DFT results

Calculations on Hf<sub>3</sub>Mn<sub>8</sub>Ga [P3m1, #156] with r²SCAN yield a states at the Fermi level of 0.62 per eV per atom. Calculations on NaPt<sub>2</sub>Ga<sub>2</sub> [P4/mbm, #127] with r²SCAN yield a reflectance (450 nm) of 44 %, a reflectance (550 nm) of 54 %, a reflectance (633 nm) of 57 % and a reflectance (650 nm) of 57 %. Calculations on BaCoP2O7 [P-1] with r2SCAN+U yield a net magnetic moment of 0.00 μB/atom. Calculations on Na3ScAs2Se6 [C2/m] with r²SCAN yield a nearest neighbours (As–Se) of 2.71 Å, a nearest neighbours (Sc–Se) of 2.72 Å and a nearest neighbours (Na–Se) of 2.97 Å. With mBEEF, we obtain for the La<sub>5</sub>Sn<sub>2</sub>Ge(010) surface [Pbam, #55] (19.0 Å thick) a work function of 2.69 eV. With r²SCAN, we obtain for Mg2Pt5Sb [Pbam] a nearest neighbours (Mg–Pt) of 2.69 Å and a nearest neighbours (Pt–Sb) of 2.71 Å. Calculations on BaAl<sub>2</sub>Se<sub>4</sub> [I422, #97] with r2SCAN+rVV10 yield a field gradient Vzz (Ba) of 5.05 ×10²¹ V/m², a field gradient's asymmetry (Ba) of 0.00, a quadrupole coupling size (Ba) of 28.8 MHz, a highest NQR line (Ba) of 14.4 MHz, a field gradient Vzz (Al) of -0.61 ×10²¹ V/m² and a field gradient's asymmetry (Al) of 0.59. With r²SCAN, we obtain for tetrarooseveltite (BiAsO<sub>4</sub>) (-1% equibiaxial strain in (110)) a static dielectric constant of 30.7. Calculations on NiMn<sub>2</sub>S<sub>4</sub> [C2/m, #12] with r²SCAN yield a magnetisation of 0.61 T and a spin polarisation at Fermi level of 100 %. Calculations on LaCoSeO<sub>6</sub> [P312, #149] (at T = 300 K) with r2SCAN+U yield a frequency below which heat is carried (50%) of 84 cm-1 and a frequency below which heat is carried (90%) of 315 cm-1. With r2SCAN+rVV10 shifted to the HSE06 gap, we obtain for CaN<sub>2</sub>Cl<sub>2</sub> [C2/m, #12] an onset of direct absorption at 1 per μm of 7.45 eV, a calculated onset above band gap of 0.24 eV, an onset of direct absorption at 10 per μm of 7.72 eV, a direct absorption at 589 nm of 0.00 per μm and an efficiency of an ideal solar cell 0.5 μm thick by direct absorption of 0.0 %. With SevenNet-l3i5 (machine-learned potential), we obtain for Zr2TiMo9 [Immm] a bulk modulus of 203 GPa. With r2SCAN+rVV10, we obtain for GaSb (111)A (F-43m) deposited on Mg<sub>4</sub>Nb<sub>2</sub>O<sub>9</sub> (0001) (P-3c1) a work of separation of 0.75 J/m², a shortest distance across of 2.12 Å and an interface dipole of 1.39 eV. With r²SCAN, we obtain for Ca<sub>4</sub>CdO<sub>5</sub> [I4/m, #87] an electron density of states mass of 0.42 m_e, an effective density of conduction states at 300 K of 6.9e+18 per cm³, a distance to the next conduction band of 2.38 eV, a hole mass of 2.0 m_e, a hole density of states mass of 8.8 m_e and an effective density of valence states at 300 K of 6.6e+20 per cm³. Calculations on hole-type charge carriers in ZnInGaSe<sub>3</sub>S [P1, #1] with r2SCAN+SOC yield a Seebeck coefficient at 900 K (doping 1e+18 per cm³) of 736 μV/K, a Seebeck coefficient at 900 K (doping 1e+19 per cm³) of 539 μV/K, a Seebeck coefficient at 900 K (doping 1e+20 per cm³) of 344 μV/K and a Seebeck coefficient at 900 K (doping 1e+21 per cm³) of 169 μV/K. Calculations on MgCoP2O7 [P21/c] with r2SCAN+U yield a field gradient Vzz (Mg) of 2.37 ×10²¹ V/m², a field gradient's asymmetry (Mg) of 0.09, a quadrupole coupling size (Mg) of 11.4 MHz, a highest NQR line (Mg) of 3.42 MHz, a field gradient Vzz (Co) of 8.70 ×10²¹ V/m² and a field gradient's asymmetry (Co) of 0.57. With r²SCAN, we obtain for Fe<sub>2</sub>TiSn [P4/mmm, #123] an absorption of a small sphere in water (400 to 700 nm) of 16 μm²/μm³ and an absorption of a small sphere in water (700 to 1350 nm) of 5.2 μm²/μm³. Calculations on K<sub>4</sub>NaU<sub>3</sub>O<sub>12</sub> [Im-3m, #229] with r²SCAN yield a unscreened plasma energy of free electrons of 0.53 eV, a sunlight absorbed by an opaque piece of 88 %, a daylight through a 10 nm film of 91 % and a mean interband ε2 from 800 to 2500 nm of 1.4. With r2SCAN+U, we obtain for Sr<sub>2</sub>YWO<sub>6</sub> [P2<sub>1</sub>/c, #14] an other spins edge below the valence band top of 2.54 eV and an other spins edge above the conduction band bottom of 0.39 eV. With HSE06, we obtain for NaNpCl<sub>6</sub> [C2/m, #12] a calculated least direct gap of 2.38 eV. Calculations on HfRh<sub>6</sub>Ge<sub>3</sub>P [P-6m2, #187] with r²SCAN yield a states at the Fermi level per eV per atom of its element (Hf 5d) of 0.77, a states at the Fermi level per eV per atom of its element (Rh 4d) of 0.50, a states at the Fermi level per eV per atom of its element (Ge 4s) of 0.039, a states at the Fermi level per eV per atom of its element (Ge 4p) of 0.19 and a states at the Fermi level per eV per atom of its element (P 3p) of 0.37. Calculations on La<sub>11</sub>Ag<sub>4</sub>Al<sub>9</sub> [Cmmm, #65] with r²SCAN yield an electrons per atom (filled shells, La 5d) of 2.3, a band centre from the Fermi level (filled shells, La 5d) of -1.88 eV, an electrons per atom (filled shells, La 4f) of 0.2, a band centre from the Fermi level (filled shells, La 4f) of -1.18 eV, an electrons per atom (filled shells, Ag 4d) of 9.6 and a band centre from the Fermi level (filled shells, Ag 4d) of -5.64 eV. With HSE06, we obtain for Bi<sub>2</sub>V<sub>2</sub>WMoO<sub>14</sub> [P-1, #2] a calculated band gap of 3.07 eV. With r2SCAN+rVV10, we obtain for KCuGa<sub>2</sub>Cl<sub>8</sub> [P-3, #147] an electron mass (in the ab plane) of 0.49 m_e and an electron mass (along c) of 0.51 m_e. Calculations on ZrCuAuAl [P-6m2, #187] with r²SCAN yield a states at Fermi level with spin-orbit coupling of 0.51 per eV per atom. Calculations on K<sub>4</sub>Ni(N<sub>3</sub>)<sub>6</sub>·2H<sub>2</sub>O [P-1, #2] with r2SCAN shifted to the HSE06 gap yield an onset of direct absorption at 1 per μm of 4.47 eV, a calculated onset above band gap of 0.45 eV, an onset of direct absorption at 10 per μm of 4.75 eV, a direct absorption at 589 nm of 0.00 per μm and an efficiency of an ideal solar cell 0.5 μm thick by direct absorption of 0.0 %. Calculations on Ta<sub>3</sub>B<sub>2</sub>P [P6<sub>3</sub>/mmc, #194] with r²SCAN yield a mean Bader charge (Ta) of 1.55 e, a mean Bader charge (B) of -1.67 e and a mean Bader charge (P) of -1.31 e. With r²SCAN, we obtain for Zr2Si on AlN(000-1) an interface energy of 1.90 J/m². Calculations on YMnO<sub>4</sub> [I4<sub>1</sub>/amd, #141] with r2SCAN+U yield a mean Bader charge (Y) of 2.31 e, a mean Bader charge (Mn) of 2.01 e and a mean Bader charge (O) of -1.08 e. With r2SCAN+rVV10, we obtain for Ba<sub>4</sub>BiSbO [Cmcm, #63] a mean Bader basin volume (Ba) of 29.6 Å³, a mean Bader basin volume (Bi) of 60.7 Å³, a mean Bader basin volume (Sb) of 58.6 Å³ and a mean Bader basin volume (O) of 17.3 Å³. Calculations on Al<sub>4</sub>CO<sub>4</sub> [Cmc2<sub>1</sub>, #36] with r2SCAN+rVV10 yield a density of 2.76 g/cm³, an energy above competing phases of 26 meV/atom and a cohesive energy of 6.31 eV/atom. With r²SCAN, we obtain for TaFeRuPt [Pmmm, #47] an elastic constant (C44) of 157 GPa, an elastic constant (C55) of 145 GPa and an elastic constant (C66) of 155 GPa.